| formula | symmetry | method | total spin moment per formula unit [μB] |
|---|---|---|---|
| Sr2Ni3Si2 | Pmma | r2SCAN meta-GGA | 0.00 |
| Mg8HgCd3S12 | P1 | r2SCANh | 0.00 |
| Zr3Ni5Pd4 | Amm2 | r2SCAN meta-GGA | 0.00 |
| Tl2MoO6 | Aea2 | r2SCAN meta-GGA | 0.00 |
| LaIr2Si2 | I4/mmm | DFT (PBE) | 0.00 |
| Li2ZnGeSe2S2 | Pmn21 | r2SCAN+rVV10 | 0.00 |
| α-Ta2C | - | DFT-LDA | 0.00 |
| TlLuCl6 | R-3 | r2SCAN meta-GGA | 0.00 |